| Crystal | Space group | Functional | Result |
|---|---|---|---|
| ClCsLi2Te | I4mm, No. 107 | r2SCAN-L | unit cell volume (Z = 2) 288.0 Å³; volume per atom 28.80 Å³ |
| Al4HfZr | F-43m, No. 216 | DFT (PBEsol) | unit cell volume 411.2 Å³; number of formula units Z 4; volume per atom 17.13 Å³ |
| Mg2P2Zn | P3m1, No. 156 | r2SCAN+rVV10 | unit cell volume 90.70 Å³; number of formula units Z 1; volume per atom 18.14 Å³ |
| Ge2O8SnTi | Immm, No. 71 | rigid-ion Morse (force field) | unit cell volume 247.0 Å³; number of atoms in the cell 24 |
| Ba3O4Pt | I4/mmm, No. 139 | GAM | unit cell volume 308.8 Å³; number of atoms in the cell 16 |
| AlNY3 | Pm-3m, No. 221 | OFR2 | unit cell volume 106.3 Å³; number of formula units Z 1 |
| C3GeSi4 | P-4m2, No. 115 | r2SCAN meta-GGA | unit cell volume 99.11 Å³; number of formula units Z 1 |
| Al7GaN8 | Cm, No. 8 | DFT (PBEsol) | unit cell volume 338.4 Å³; number of formula units Z 2 |